DFT-PBEsol run on InGaAsSb (space group P3m1) finished: volume of the unit cell = 114.1 Å³, number of formula units Z = 1
DFT-r2SCAN run on orthorhombic tricobalt boride (Co₃B) (space group Cmcm, No. 63) finished: volume of the unit cell (16 atoms) = 146.9 Å³
DFT-HSE06 run on orthorhombic Mg₄Cs₂Se₃S (space group Amm2, No. 38) finished: volume of the unit cell = 620.1 Å³, number of formula units Z = 2
DFT-r2SCAN run on hexagonal AlLuLa₂O₆ (space group P6̄m2, No. 187) finished: volume of the unit cell (10 atoms) = 148.9 Å³
DFT-r2SCAN run on cubic Zn₄NbZr (space group F4̄3m, No. 216) finished: volume of the unit cell (Z = 4) = 375.8 Å³, volume per atom = 15.66 Å³
GFN1-xTB (tight binding) run on orthorhombic Co₃IrSi₈ (space group Cmmm, No. 65) finished: volume of the unit cell = 345.0 Å³, number of formula units Z = 2
DFT-PBEsol run on tetragonal Au₂NbHf₅ (space group P4̄m2, No. 115) finished: volume of the unit cell = 153.5 Å³, number of atoms in the cell = 8
DFT-r2SCAN run on monoclinic ordered IrSi₀.₂₅Ge₀.₇₅ (space group Pm, No. 6) finished: volume of the unit cell = 122.4 Å³, number of atoms in the cell = 8, volume per atom = 15.29 Å³
rev-vdW-DF2 run on WMoSe2Te2 (space group Cm) finished: volume of the unit cell = 553.5 Å³, number of formula units Z = 4
DFT-r2SCAN run on trigonal AlIn₂P₂Sb (space group P3m1, No. 156) finished: volume of the unit cell (6 atoms) = 160.8 Å³
r2SCAN+SOC run on tetragonal ordered TlCd₀.₅Zn₀.₅F₃ (space group P4/mmm, No. 123) finished: volume of the unit cell = 156.2 Å³, number of atoms in the cell = 10, volume per atom = 15.62 Å³
DFT-PBE run on cubic SnPtLi₂ (space group F4̄3m, No. 216) finished: volume of the unit cell (16 atoms) = 256.8 Å³
DFT-r2SCAN run on orthorhombic Fe₁₀HfY (space group Pmmm, No. 47) finished: volume of the unit cell = 171.4 Å³, number of formula units Z = 1
DFT-r2SCAN run on HgZnSeTe (space group Pmm2) finished: volume of the unit cell (4 atoms) = 115.3 Å³
r2SCAN+rVV10 run on rhombohedral PtY₂Te₂ (space group R3̄m, No. 166) finished: volume of the unit cell (hexagonal axes) = 464.5 Å³, number of atoms in the cell = 15
DFT-PBEsol run on orthorhombic HgInLaS₃ (space group Cmcm, No. 63) finished: volume of the unit cell (24 atoms) = 649.2 Å³
DFT-HSE06 run on orthorhombic CdAg₂GeSSe₃ (space group Aem2, No. 39) finished: volume of the unit cell = 824.5 Å³, number of formula units Z = 4, volume per atom = 25.76 Å³
rVV10 run on Zr3Te2 (space group I4/mmm) finished: volume of the unit cell = 263.6 Å³, number of formula units Z = 2, volume per atom = 26.36 Å³
DFT (LDA) run on orthorhombic NiSr₂P (space group Amm2, No. 38) finished: volume of the unit cell = 188.5 Å³, number of atoms in the cell = 8
DFT-r2SCAN run on trigonal RhCuCs₂F₆ (space group P3̄m1, No. 164) finished: volume of the unit cell = 184.4 Å³, number of atoms in the cell = 10
DFT-r2SCAN run on Cs2KMnF6 (space group Fm-3m) finished: volume of the unit cell = 736.0 Å³, number of atoms in the cell = 40, volume per atom = 18.40 Å³
MACE-MPA-0 (machine-learned potential) run on tetragonal Fe₄RuV₅ (space group P4/mmm, No. 123) finished: volume of the unit cell = 122.7 Å³, number of formula units Z = 1, volume per atom = 12.27 Å³
DFT-HSE06 run on orthorhombic trilithium vanadate (Li₃VO₄) (space group Pmn2₁, No. 31) finished: volume of the unit cell = 168.3 Å³, number of atoms in the cell = 16, volume per atom = 10.52 Å³
DFT-r2SCAN run on monoclinic RuFe₃P₄ (space group C2, No. 5) finished: volume of the unit cell = 191.3 Å³, number of atoms in the cell = 16